Calculated properties

compound; symmetry; functional; remark; result
Co3PO4F3; R3, #146; vdW-DF-cx; -; conventional cell volume (hexagonal axes, Z = 3) 413.9 Å³
ZrTiMo4N6; P-3m1, #164; SevenNet-0 (machine-learned potential); -; "conventional cell volume 126.7 Å³; number of formula units Z 1"
ZnSiAs2; Pna21, #33; HSE06; -; "conventional cell volume 347.2 Å³; number of atoms in the cell 16; volume per atom 21.70 Å³"
MnSe2; P63/mmc; rVV10; "not the ground state; doubtful: it relaxed to a cell whose proportions differ from the given one's by over 8%"; "conventional cell volume 117.9 Å³; number of formula units Z 2; volume per atom 19.65 Å³"
anatase-type SnO2; I41/amd, #141; r2SCAN; -; "conventional cell volume (12 atoms) 164.0 Å³; volume per atom 13.67 Å³"
PbCdS2; P3m1; PET-MAD-S 1.6 (machine-learned potential); -; "conventional cell volume 119.5 Å³; number of formula units Z 1"
Ba2ZnSnS5; Cmc21, #36; r2SCAN+rVV10; -; "conventional cell volume (36 atoms) 907.2 Å³; volume per atom 25.20 Å³"
TaNiGe; Pnma, #62; OFR2; -; "conventional cell volume (12 atoms) 166.3 Å³; volume per atom 13.86 Å³"